DFT results

| crystal | symmetry | method | remark | result |
|---|---|---|---|---|
| Nb2Mo2CN3 | No. 10 | PBEsol | - | cell volume V (Z = 1) 81.96 Å³ |
| CoTeS | P3m1 | r²SCAN+rVV10 | - | cell volume (3 atoms) 56.38 Å³ |
| Na2Ca2Eu | No. 164 | r2SCAN | - | volume of the conventional unit cell (Z = 1) 209.0 Å³ |
| TlDyP2Se6 | No. 4 | r²SCAN+rVV10 | - | unit cell volume 516.2 Å³; number of atoms in the cell 20 |
| VTiSiC3 | P3m1 | vdW-DF2 | - | unit cell volume 73.60 Å³; number of formula units Z 1; volume per atom 12.27 Å³ |
| Ti2ZrSnS8 | P2/m | r²SCAN+rVV10 | - | unit cell volume (Z = 1) 255.3 Å³ |
| Ca4EuNi5 | P21/m | PBE+U | - | unit cell volume 446.0 Å³; number of atoms in the cell 20 |
| Zr2S | No. 164 | PET-MAD-S 1.6 (machine-learned potential) | - | cell volume 60.95 Å³; number of atoms in the cell 3 |
| full-Heusler Co2TiGa | - | revPBE | - | conventional cell volume (16 atoms) 202.2 Å³ |
| ordered MgS0.5Te0.5 | No. 156 | PBE | - | volume of the conventional unit cell (4 atoms) 116.0 Å³ |
| lead difluoride | No. 225 | PBE | - | cell volume 214.9 Å³; number of formula units Z 4 |
| SrCaZr2O6 | No. 123 | SevenNet-0 (machine-learned potential) | - | conventional cell volume (10 atoms) 146.1 Å³ |
| GaSb2O6 | No. 136 | r2SCAN | - | unit cell volume (18 atoms) 210.6 Å³; volume per atom 11.70 Å³ |
| SrCaAuSb | No. 119 | SOGGA | - | unit cell volume (Z = 2) 216.5 Å³ |
| monoclinic silver(I) carbonate | - | r2SCAN | - | unit cell volume 150.1 Å³; number of atoms in the cell 12 |
| Cd2MgZn3S2Se4 | No. 1 | HSE06 | - | volume of the conventional unit cell (Z = 1) 292.3 Å³ |
| Pb2OF5 | No. 12 | PBEsol | - | unit cell volume (Z = 4) 512.4 Å³; volume per atom 16.01 Å³ |
| HfTi2Ta2N5 | No. 160 | MACE-MPA-0 (machine-learned potential) | - | unit cell volume (hexagonal axes, Z = 3) 315.1 Å³; volume per atom 10.50 Å³ |
| SrCaO2 | No. 123 | PBEsol | - | cell volume 61.54 Å³; number of formula units Z 1 |
| Zr2N2BrI | No. 25 | r²SCAN+D3(BJ) | - | conventional cell volume 137.3 Å³; number of atoms in the cell 6 |
| AuInO2 | No. 166 | PBEsol | - | volume of the unit cell (hexagonal axes, 12 atoms) 176.0 Å³ |
| Ru6GeSi2 | No. 174 | vdW-DF-C09 | - | cell volume (9 atoms) 123.8 Å³ |
| SiTe | Cmc21 | rev-vdW-DF2 | - | volume of the unit cell (Z = 4) 226.5 Å³ |
| PdO2F2 | No. 2 | rev-vdW-DF2 | - | volume of the unit cell 128.1 Å³; number of formula units Z 2; volume per atom 12.81 Å³ |
| Ca2NiSbO6 | P21/m | r²SCAN+U | - | cell volume (Z = 2) 230.2 Å³ |
| B20 ruthenium monosilicide | - | PBE | - | volume of the unit cell 106.3 Å³; number of atoms in the cell 8 |
| La2Au5Ge3 | No. 72 | r2SCAN | - | volume of the unit cell 850.8 Å³; number of formula units Z 4 |
| In5Ga2Sb7 | No. 160 | r2SCAN | - | volume of the unit cell (hexagonal axes, Z = 3) 1405 Å³ |
| Li4PbCu3F12 | No. 204 | r2SCAN | - | cell volume V 413.6 Å³; number of atoms in the cell 40 |
| LaAuSb | P63/mmc | PBEsol | - | volume of the unit cell (Z = 4) 311.1 Å³ |
| β-selenium(IV) chloride | - | revTPSS | it relaxed far from the starting structure | volume of the unit cell (80 atoms) 3372 Å³ |
| Y2MoFe3 | P63/mmc | PBEsol | - | unit-cell volume (Z = 2) 191.6 Å³ |